r²SCAN, harmonic gives BaS8 (#15) a highest optical phonon frequency at the Gamma point calculated with r2SCAN without LO/TO splitting of 491 1/cm, a softest unstable phonon frequency calculated with the r2SCAN functional (negative, or 0 if there is none) of -16 1/cm, a min. optical phonon freq. at Γ (DFT-r2SCAN, neg. if imag.) of 15 1/cm, an ω_max (r2SCAN) of 494 1/cm and a lowest wavenumber of the cell-doubling phonons calculated with r2SCAN (negative if imaginary) of -16 1/cm.